Calculated properties

[r2SCAN] orthorhombic YRhGe (Cmcm): plasma frequency ωp = 3.41 eV, square root of the mean-square Fermi velocity = 4.82 ×10⁵ m/s, λ × ρ0 = 22.4 ×10⁻¹⁶ Ω m², minimum plasma energy ħω_p = 2.50 eV, max. plasma freq. = 3.94 eV, resistivity × MFP along the best axis = 17.9 ×10⁻¹⁶ Ω m²
[r2SCAN] La3Ag4P4O2 (I4/mmm): plasma frequency ωp = 2.42 eV, square root of the mean-square Fermi velocity = 4.40 ×10⁵ m/s, λ × ρ0 = 40.5 ×10⁻¹⁶ Ω m², minimum plasma energy ħω_p = 0.54 eV, max. plasma freq. = 2.94 eV, resistivity × MFP along the best axis = 27.9 ×10⁻¹⁶ Ω m²
[r2SCAN] FePd4Cu5 (P4/mmm): plasma frequency ωp = 5.00 eV, square root of the mean-square Fermi velocity = 5.83 ×10⁵ m/s, λ × ρ0 = 13.1 ×10⁻¹⁶ Ω m², minimum plasma energy ħω_p = 4.58 eV, max. plasma freq. = 5.19 eV, resistivity × MFP along the best axis = 11.2 ×10⁻¹⁶ Ω m²
[r2SCAN] UOTe (P4/nmm): plasma frequency ωp = 0.95 eV, square root of the mean-square Fermi velocity = 1.86 ×10⁵ m/s, λ × ρ0 = 114 ×10⁻¹⁶ Ω m², minimum plasma energy ħω_p = 0.71 eV, max. plasma freq. = 1.04 eV, resistivity × MFP along the best axis = 93.0 ×10⁻¹⁶ Ω m²
[r2SCAN] ScRh4Sn3 (I4/mmm): plasma frequency ωp = 3.19 eV, square root of the mean-square Fermi velocity = 3.59 ×10⁵ m/s, λ × ρ0 = 19.5 ×10⁻¹⁶ Ω m², minimum plasma energy ħω_p = 2.89 eV, max. plasma freq. = 3.33 eV, resistivity × MFP along the best axis = 17.0 ×10⁻¹⁶ Ω m²
[r2SCAN+rVV10] tetragonal BaScBi (I4/mmm): plasma frequency ωp = 1.68 eV, square root of the mean-square Fermi velocity = 2.46 ×10⁵ m/s, λ × ρ0 = 46.8 ×10⁻¹⁶ Ω m², minimum plasma energy ħω_p = 0.69 eV, max. plasma freq. = 2.00 eV, resistivity × MFP along the best axis = 33.8 ×10⁻¹⁶ Ω m²
[r2SCAN] TiSnS2 (P63/mmc): plasma frequency ωp = 4.30 eV, square root of the mean-square Fermi velocity = 6.88 ×10⁵ m/s, λ × ρ0 = 21.5 ×10⁻¹⁶ Ω m², minimum plasma energy ħω_p = 2.25 eV, max. plasma freq. = 5.02 eV, resistivity × MFP along the best axis = 16.0 ×10⁻¹⁶ Ω m²
[r2SCAN] orthorhombic CoPdRhS4 (Imma): plasma frequency ωp = 2.43 eV, square root of the mean-square Fermi velocity = 2.82 ×10⁵ m/s, λ × ρ0 = 26.1 ×10⁻¹⁶ Ω m², minimum plasma energy ħω_p = 2.01 eV, max. plasma freq. = 2.97 eV, resistivity × MFP along the best axis = 17.8 ×10⁻¹⁶ Ω m²
[r2SCAN] tetragonal TiNbPd (P4/nmm): plasma frequency ωp = 4.05 eV, square root of the mean-square Fermi velocity = 3.28 ×10⁵ m/s, λ × ρ0 = 11.0 ×10⁻¹⁶ Ω m², minimum plasma energy ħω_p = 3.22 eV, max. plasma freq. = 4.41 eV, resistivity × MFP along the best axis = 9.56 ×10⁻¹⁶ Ω m²
[r2SCAN] tetragonal BaAu2Sn2 (I4/mmm): plasma frequency ωp = 5.29 eV, square root of the mean-square Fermi velocity = 8.76 ×10⁵ m/s, λ × ρ0 = 15.8 ×10⁻¹⁶ Ω m², minimum plasma energy ħω_p = 5.21 eV, max. plasma freq. = 5.33 eV, resistivity × MFP along the best axis = 15.3 ×10⁻¹⁶ Ω m²
[r2SCAN+rVV10] hexagonal EuIn2As2 (P6_3/mmc): plasma frequency ωp = 0.47 eV, square root of the mean-square Fermi velocity = 3.94 ×10⁵ m/s, λ × ρ0 = 950 ×10⁻¹⁶ Ω m², minimum plasma energy ħω_p = 0.43 eV, max. plasma freq. = 0.55 eV, resistivity × MFP along the best axis = 704 ×10⁻¹⁶ Ω m²
[r2SCAN] rhombohedral CaCo2Zn (R3m): plasma frequency ωp = 4.15 eV, square root of the mean-square Fermi velocity = 4.94 ×10⁵ m/s, λ × ρ0 = 16.1 ×10⁻¹⁶ Ω m², minimum plasma energy ħω_p = 2.45 eV, max. plasma freq. = 4.78 eV, resistivity × MFP along the best axis = 12.3 ×10⁻¹⁶ Ω m²